DFT results

- CdO (I4/m), +3.6% strain along the [100] axis, no transverse cell relaxation: DD-r2SCANH calculated band gap E$_g$ 2.08 eV [experiment: unstrained CdO (Fm-3m): optical gap 2.5 eV]
- Sr2Y (R-3m): AM05 calculated band gap E$_g$ 0.00 eV
- HfRu$_4$Zn$_2$Ge (P4/mmm): DFT (r2SCAN) calculated band gap E$_g$ 0.00 eV
- TiZnAl (P6$_3$/mmc): hybrid DFT (HSE06) calculated band gap E$_g$ 0.00 eV
- Y$_3$C$_6$Te$_4$ (P$\bar{3}$m1): rev-vdW-DF2 calculated band gap E$_g$ 0.00 eV
- KRhBr$_4$ (C2/c): r2SCAN+rVV10 calculated band gap E$_g$ 1.77 eV
- Au2In2S3Te (C2): M06 calculated band gap E$_g$ 1.96 eV
- Mg$_3$IrAg (Cmcm): DFT (r2SCAN) calculated band gap E$_g$ 0.00 eV